{"compound": "TiPdAl", "space_group": "P63/mmc", "method": "r2SCAN", "convex hull distance ΔE_hull [meV atom⁻¹]": 0.0, "energy of cohesion [eV atom⁻¹]": 4.82, "electronic density of states at the Fermi level N(EF) [per eV per atom]": 0.63, "unrenormalized Sommerfeld coefficient γ0 [mJ/(mol K²)]": 4.44, "volumetric mass density [g/cm³]": 6.54}